## CrTiN (P4/nmm)
r2SCAN meta-GGA results
remark: The state that began with all its spins parallel has lost its moments, and lies 181 meV per spin above this order in r2SCAN, which is far less than parallel spins do in the model. So its spins don't follow the model, and none of these values can be relied on
Néel temperature TN: 2030 K
molecular-field ordering temperature: 2960 K
Curie–Weiss temperature: -2610 K
magnon band width: 828 meV
spin-wave velocity along the fastest direction: 280 km s⁻¹
smallest spin wave velocity: 190 km s⁻¹